DFT results

r2SCAN gives the (100) facet of Nb<sub>21</sub>S<sub>8</sub> [I4/m, no. 87] (Nb-terminated, with S beneath) a surface energy of 1.83 J/m2.
r2SCAN predicts that the (311) facet of BCo<sub>6</sub>Ta<sub>2</sub> [Fm-3m, no. 225] has a surface energy of 2.96 J/m2.
PET-OMAD-S (machine-learned potential) predicts that the (100) facet of In<sub>3</sub>Ti [I4/mmm, no. 139] (film thickness 4.2 Å) has a surface energy of 1.08 J/m2.
r2SCAN predicts that the (11-22) facet of BCo<sub>3</sub>GdZn [P6/mmm, no. 191] has a surface energy of 1.92 J/m2.